Calculated properties

Be2Cd2S3Se [R3m] | GGA-PBEsol | lowest zone-center optical phonon frequency (negative if imaginary) 33.10 cm-1 | average electronic part of the relative permittivity 6.143 | mean long-wavelength refractive index 2.478
Cl3F [Cmc21], 4 GPa | PBEsol+D3 | lowest zone-center optical phonon frequency (negative if imaginary) -42.14 cm-1